According to r2SCAN+rVV10, SrCuSF (P4/nmm) has a volume of the conventional unit cell (Z = 2) of 132.0 Å³ and a volume per atom of 16.50 Å³. At the DFT (r2SCAN) level, BeSiO3 (No. 166) shows a volume of the conventional unit cell (hexagonal axes) of 949.5 Å³ and a number of atoms in the cell of 90.